First-principles data

| formula | symmetry | system | theory | remark | result |
|---|---|---|---|---|---|
| amorphous Ge20Se42Te38 | - | - | r2SCAN+rVV10 | a learned potential made the glass; its conductivities tend to be high | Cahill–Pohl κ_min at 300 K 0.24 W/m-K; high-temperature limit of the Cahill-Pohl minimum thermal conductivity 0.25 W/m-K; vL 2.15 km s⁻¹; shear-wave velocity VS 1.18 km s⁻¹ |
| In₇As₂Sb₅ | P1 | Sn atom occupying an In lattice site (site 1 of 7), 1 out of 14 | r2SCAN meta-GGA | - | lattice constant a 4.572 Å; b-axis lattice constant 10.19 Å; cell parameter along the c axis 11.18 Å; average nearest-neighbor distance at the 4-coordinate dopant site 2.856 Å; relative change in volume per atom 0.919 % |
| CaV₄O₈ | C2/m | - | r2SCAN+U | - | electron effective mass mn* (density of states) 5.3 m_0; Nc at 300 K 3.1e+20 per cm³; gap to the next-higher conduction band in the same spin channel 0.16 eV; energy separation to the opposite-spin conduction band minimum 0.73 eV; hole effective mass 2.2 m_0; valence-band density-of-states effective mass 2.0 m_0 |
| V₂Ru₃Ga | P4/mmm | - | r2SCAN with spin–orbit coupling | - | magnetocrystalline anisotropy coefficient 0.13 MJ/m³; magnetocrystalline energy 0.032 meV per magnetic atom; spin-only saturation magnetization μ₀M_s 0.11 T |
| RbAg₂ZnF₈ | P-1 | - | r2SCAN meta-GGA | - | local magnetic moment on Ag 0.28 μB |
| FeP₄O₁₂ | C2/c | - | r2SCAN+U | - | conduction-band effective mass 1.00 m_0 |
| VPd₁₄Sn | P4/mmm | - | r2SCAN meta-GGA | - | ħω_p 3.81 eV; RMS Fermi velocity 2.78 ×10⁵ m/s; ρλ 11.0 ×10⁻¹⁶ Ω m²; lowest free-carrier plasma energy 3.22 eV; largest principal value of ωp 4.07 eV; ρ0λ along the best axis 9.88 ×10⁻¹⁶ Ω m² |
| NpCo₂Si₂ | I4/mmm | - | r2SCAN meta-GGA | - | total magnetic moment per atom 0.00 Bohr magnetons per atom |
| Ag₂MnPbTe₄ | I-42m | - | DFT (PBEsol) | - | average volume per atom 31.9 Å^3/atom |
| Sc₂MnCuSi₄ | Amm2 | - | MS-B86bl | - | near-Fermi-level density of states (DOS, window half-width ≈ 0.2 eV) 0.454 states/eV per atom; spin polarization near the Fermi level -6.23 %; highest spin magnetic moment among all atomic sites 1.842 μB |
| ordered ReS₀.₅Se₁.₅ | P-1 | two-dimensional structure, N = 2 layers | rVV10 | - | cleaving energy 0.45 J/m2 |
| Ca₃Bi₃As₂PS₃ | Cm | - | AM05 | doubtful: it includes the strain energy of another functional's geometry | formation energy from the elements -0.94 eV/atom |
| Fe₅Ga | Cmmm | -1.6% (001) biaxial strain | MS-PBEl | - | total magnetic moment per atom 2.04 Bohr magnetons per atom |
| HPC-Bi₂O₃ | - | - | r2SCANh | - | electronic contribution to the dielectric constant 6.66; lowest zone-center optical phonon frequency -88 cm⁻¹; highest optical phonon frequency for q → 0 including the nonanalytic term 630 cm⁻¹ |
| Sr2Ca3Ga4 | P21/c | - | r2SCAN meta-GGA | - | average partial charge on strontium by Bader partitioning 1.31 e; average partial charge on calcium by Bader partitioning 1.31 e; average partial charge on gallium by Bader partitioning -1.64 e |
| ordered Ga₀.₅Al₀.₅Sb | P-4m2 | native Sb interstitial, in the growth environment that most promotes this defect | r2SCAN+rVV10 with HSE06 band edges | further charges may be stable | formation energy for EF in the middle of the band gap 3.12 eV |
| PbAl2Te4 | P4/nbm | - | HSE06 hybrid DFT | - | calculated band gap 1.45 eV |
| C₈H₆CrS₄ | P-1 | - | HSE06 hybrid DFT | - | calculated band gap 2.77 eV |
| V₃Cr₂W₇ | Immm | (100) in-plane biaxial strain of +3.6%, no out-of-plane cell relaxation | r2SCAN+SOC | - | near-Fermi-level density of states (DOS, window half-width ≈ 0.4 eV) 0.549 states/eV per atom |
| La₅Pb₃Se | P6₃/mcm | - | r2SCAN meta-GGA | metallic, and in good metals electrons carry most of the heat | bulk-to-shear modulus ratio 1.73; P-wave velocity VP 3.48 km s⁻¹; transverse sound velocity 1.99 km s⁻¹; average speed of sound 2.21 km s⁻¹; Debye temperature θD 205 K; minimum lattice contribution to the thermal conductivity 0.40 W/m-K |
| ZnInGaO₄ | R3m | - | r2SCAN, at 300 K with vibrations | - | equilibrium volume at 300 K (r2SCAN + phonons) 11.76 Å^3/atom |
| LaRu₂Si₂ | I4/mmm | neutral Si vacancy, Si-rich | r2SCAN meta-GGA | - | ΔEf 4.73 eV |
| Mo₅Rh₆Pd | Immm | - | r2SCAN meta-GGA | - | Mo 4d partial density of states at the Fermi level per eV per Mo atom 0.69; Rh 4d partial density of states at the Fermi level per eV per Rh atom 0.43; Pd 4d partial density of states at the Fermi level per eV per Pd atom 0.44 |
| TaNiP | Pnma | - | r2SCAN meta-GGA | - | ρλ product along the least favorable axis 45.9 ×10⁻¹⁶ Ω m² |
| Ti₂NbB₆ | P6/mmm | - | r2SCAN meta-GGA | - | total magnetic moment per atom 0.00 Bohr magnetons per atom |
| Cs2KInCl5 | Cmc21 | - | r2SCAN+rVV10 | - | cesium 5p occupation number per atom 6.0; Cs 5p-band center vs. EF (occupied states) -8.48 eV; potassium 3p occupation number per atom 6.0; K 3p-band center vs. EF (occupied states) -13.93 eV; indium 5s occupation number per atom 1.3; In 5s-band center vs. EF (occupied states) -4.37 eV |
| InSbI₄ | C2/m | - | r2SCAN with spin–orbit coupling | - | hole-band spin splitting 0.00 meV; valence-band linear Rashba/Dresselhaus spin-splitting coefficient 0.00 eV Å; conduction-electron spin splitting 0.00 meV; conduction-band spin-splitting coefficient α 0.00 eV Å |
| PuIBrF | R3m | - | r2SCAN+rVV10 | - | total magnetic moment per atom 1.25 Bohr magnetons per atom |
| SrAg6As2 | P4/mmm | In substituting for Ag (site 1 of 3), 1 in 24 | WC | - | near-Fermi-level density of states (DOS, window half-width ≈ 0.4 eV) 0.330 states/eV per atom |
| K₃ScTa₂O₉ | P-3m1 | - | optB88-vdW | - | near-Fermi-level density of states (DOS, window half-width ≈ 0.4 eV) 0.577 states/eV per atom |
| MgRu₂O₅ | Imm2 | - | r2SCAN meta-GGA | - | total magnetic moment per atom 0.00 Bohr magnetons per atom |
| ZrTi4In3 | P4/mmm | - | r2SCAN meta-GGA | - | average volume per atom 19.6 Å^3/atom |